Task: estimate the PET-OMAD-S (machine-learned potential) result for KInSe2 (space group I4/mcm) (on the lattice of TlInSe2).
Answer: lowest ω_opt(Γ) (< 0 if imaginary) 61.52 cm⁻¹

Q: What does PET-OMat-S (machine-learned potential) give for orthorhombic ordered TiGa0.5Al0.5 (space group Cmmm, orthorhombic)?
A: The lowest ω_opt(Γ) (< 0 if imaginary) is 126.2 cm⁻¹.